Computed values

With r2SCAN, we obtain for an isolated Cu solute atom in cubic Mo1 Re2 Ti1 [Fm-3m, #225] an enthalpy of solution of Cu of 0.76 eV, a ΔH_sol(Cu) at saturation of 0.76 eV, a V(cell with one Cu solute) − V(pristine cell) of -1.7 Å^3 and a ΔH_sol(saturation) − ΔH_sol(elemental reference) of 0.00 eV. With r2SCAN, we obtain for a dilute Cu solute in WOs3B6 [P-6m2] an enthalpy of solution of Cu of 2.15 eV, a ΔH_sol(Cu) at saturation of 2.15 eV, a V(cell with one Cu solute) − V(pristine cell) of -0.9 Å^3 and a ΔH_sol(saturation) − ΔH_sol(elemental reference) of 0.00 eV.